Bi₂NiAlO₆ (R3), at 300 K / r²SCAN+U / median mean free path of heat-carrying phonons 58 nm / v_median of heat-carrying phonons 2.5 km/s / median τph (heat carriers) 21 ps